First-principles data

At the r2SCAN+rVV10 level, Ta3Te4Se2 [C2/m] shows a permittivity at 633 nm (ε1) of 4.0 and a permittivity at 633 nm (ε2) of 12.

According to r²SCAN, tetragonal Sr₂Rh₃ZnGa₄ [P-4m2] has a permittivity at 633 nm (ε1) of -7.5 and a permittivity at 633 nm (ε2) of 13.